Computed values

[r2SCAN with the coupling to phonons] Fe4RuSi5 in R-3m, rhombohedral, spin-orbit: if heavy: Sommerfeld coefficient γ (r2SCAN, SOC-corrected where applicable) = 1.54 mJ/(mol K²)
[DFT-PBEsol] C16 Al2Cu, Na substituting for Al (Na(Al)), 6.25% Na: DOS within ~0.4 eV of E_F = 0.353 states/eV per atom
[DFT-r2SCAN] CaNiAl9 in P6_3/mmc, hexagonal: mean net atomic charge of Ca from Bader analysis = 1.37 e, mean net atomic charge of Ni from Bader analysis = -4.35 e, mean net atomic charge of Al from Bader analysis = 0.33 e
[r2SCAN+rVV10] SrGa2Te2Se2 in Cccm, orthorhombic: highest lattice vibrational frequency = 269 1/cm, average phonon frequency = 130 1/cm, Debye temperature from the mean phonon frequency = 250 K, largest phonon band gap = 14 1/cm, vibrational zero-point energy = 24.3 meV per atom, c_v at 298 K = 0.262 J/g·K
[r2SCAN+rVV10] Sr6Te3Se2S in C2/m, at 600 K: median free path of the heat carriers = 18 nm, median group speed of heat-conducting phonon modes = 2.0 km s⁻¹, median τ_ph (heat carriers) = 8.1 ps
[DFT-r2SCAN] UFeSi in Pnma, orthorhombic: 3p orbital population per Si atom (occupied states) = 2.7, normalized first moment of the occupied Si 3p projected density of states about E_F = -3.12 eV
[DD-r2SCANH] PbCd3S4 in Cm, monoclinic, Se substituting for S (Se(S)) (next to 3 Cd), 1 in 16: calculated widest DOS gap near the Fermi level E_F = 2.476 eV, calculated HOMO-LUMO gap = 2.476 eV
[DFT-r2SCAN] Ti8C5 in R-3m, rhombohedral: average Ti vibrational frequency ω_av = 281 1/cm, average C vibrational frequency ω_av = 583 1/cm
[DFT (LDA)] In2Al5P3Sb4 in Cm, monoclinic, neutral Al monovacancy (V(Al)) (site 5 of 5), 42-atom cell, from the pure elements (remark: doubtful: it includes the strain energy of another functional's geometry): defect formation energy = 2.27 eV
[DFT-r2SCAN] (010) Cu2InAlSe3S surface in P1, triclinic, Cu-terminated, with Se beneath, from the bulk band edges: E_vac − E_CBM = 4.41 eV
[r2SCAN+U] cubic PbVO3: optical reflectivity R at 450 nm = 27 %, optical reflectivity R at 550 nm = 24 %, optical reflectivity R at 633 nm = 22 %, optical reflectivity R at 650 nm = 21 %
[HISS] AgAuCdSiS4 in I-4 (remark: doubtful: the cell and its end members may not have kept one structure): mixing energy relative to Ag2CdSiS4 and Au2CdSiS4 in the I-42m structure = -0.683 meV per atom
[r2SCAN+rVV10] Mg4SnO5 in I4, tetragonal: mass density = 4.31 g/cm³, formation energy ΔE_cp relative to the most competing phases = 235 meV per atom, E_coh = 4.98 eV per atom
[DFT-r2SCAN] hcp hafnium metal, dilute limit of Rh doping (remark: it replaces Hf): E_sol relative to the pure solute element = -0.29 eV, solution energy referenced to the solute chemical potential at saturation = 1.63 eV, ΔV = -11.6 Å³ per solute atom
[DFT-r2SCAN] Sr3Mg11 in Immm, orthorhombic: (ρλ)_max (worst transport axis) = 23.1 ×10⁻¹⁶ Ω m²
[DFT-r2SCAN] (061) LaMnSi2 surface in Cmcm, orthorhombic: surface energy = 1.03 J/m2
[DFT-r2SCAN] RhAuZn2 in P4/mmm, tetragonal: superconducting critical temperature T_c at μ* = 0.10 = 0.00 K, superconducting critical temperature T_c at μ* = 0.16 = 0.00 K
[DFT-r2SCAN] RbScHBP2O9 in P-1, triclinic: elastic stiffness constant C24 = -11.4 GPa, elastic stiffness constant C25 = 4.2 GPa, elastic stiffness constant C26 = -4.3 GPa, elastic stiffness constant C34 = -18.9 GPa, elastic stiffness constant C35 = 9.8 GPa, elastic stiffness constant C36 = -11.8 GPa
[DFT-r2SCAN] Pd9Ag2Sb in P4/mmm: minimum Pd–Ag interatomic distance = 2.77 angstrom, minimum Pd–Pd interatomic distance = 2.78 angstrom, minimum Pd–Sb interatomic distance = 2.78 angstrom
[r2SCAN+rVV10] K2UOS3 in Immm, orthorhombic: E_f = -1.86 eV per atom
[DFT-PBEsol] Mg2CoB6 in Pmma, orthorhombic: bulk modulus = 189 GPa
[DFT-r2SCAN] FeCoIrAl in F-43m, cubic: average volume per atom = 12.7 Å³ per atom
[DFT-r2SCAN] Rb2K2HgP2 in R-3m, rhombohedral: r2SCAN band gap before spin-orbit correction = 1.17 eV
[r2SCAN and r2SCAN+rVV10] WMo3Te4Se4 in P3m1, trigonal: largest ω_LO among the polar modes = 343 1/cm